ScMg₄Zr₂ (I4/mmm) by DFT (r2SCAN) => shortest Mg–Mg distance 3.13 angstrom, shortest Zr–Zr distance 3.16 angstrom, shortest Sc–Sc distance 3.19 angstrom
BaGa2Te4 (Cccm) by r²SCAN+rVV10 => distance between the nearest gallium and tellurium atoms 2.62 angstrom, distance between the nearest barium and tellurium atoms 3.57 angstrom
C₂₀H₈N₂S₄ (P2₁/c) by r²SCAN+rVV10 => distance between the nearest carbon and hydrogen atoms 1.08 angstrom, distance between the nearest carbon and nitrogen atoms 1.33 angstrom, shortest C–C distance 1.37 angstrom, distance between the nearest carbon and sulfur atoms 1.72 angstrom
Pt2Te3 (R-3c) by r²SCAN+rVV10 => distance between the nearest platinum and tellurium atoms 2.70 angstrom